First-principles data

When ordered Ir3Si0.5Ge0.5 (space group I-42m, #121) is calculated with r2SCAN, the unit-cell volume (16 atoms) is 223.9 Å³.

When GaAlGe2O7 (space group Cc, #9) is calculated with SevenNet-l3i5 (machine-learned potential), the unit-cell volume is 538.5 Å³ and the number of atoms in the cell is 44.